WC gives TaGa in Cmcm a mean density of states in a window of roughly ±0.2 eV centred on EF of 0.230 states/eV per atom and an average vF of 4.952 10⁵ m/s.
r2SCAN meta-GGA gives BaZn(SeO4)2 in R-3 a total (electronic + ionic) dielectric constant of 9.3.
r2SCAN+rVV10 predicts that C4H12B10O4 in P-1 has an average Bader charge of C of -0.03 e, an average Bader charge of H of -0.37 e, an average Bader charge of B of 0.95 e and an average Bader charge of O of -1.23 e.
r2SCAN with the coupling to phonons predicts that NbV2C in Cmcm has an electronic heat capacity coefficient γel (r2SCAN functional) of 4.93 mJ/(mol K²).
r2SCAN+U predicts that lanthanum chromate(V) in I41/amd has a first moment of the normalized lanthanum partial phonon density of states of 136 cm^-1, a first moment of the normalized chromium partial phonon density of states of 397 cm^-1 and a first moment of the normalized oxygen partial phonon density of states of 400 cm^-1.
r2SCAN meta-GGA predicts that Ni3Ru2Pt4 in C2/m has a NN Ni–Ru separation of 2.57 Å, a NN Ni–Pt separation of 2.60 Å and a minimum Pt–Pt interatomic distance of 2.67 Å.
r2SCAN meta-GGA predicts that TiVAl6 in P4/mmm has a bulk resistivity times mean free path along the axis where the product is largest of 33.6 ×10⁻¹⁶ Ω m².
MACE-MPA-0 (machine-learned potential) gives indium antimony telluride in I4/mmm a lowest optical phonon frequency at Γ (imaginary shown as negative) of 24.94 cm^-1.